First-principles data

According to DFT-PBEsol, B1 cadmium telluride has a cell volume (Z = 4) of 216.7 Å³.
According to DFT-r2SCAN, Li2GeSe3 (Cm, No. 8) has a unit cell volume (Z = 4) of 576.5 Å³.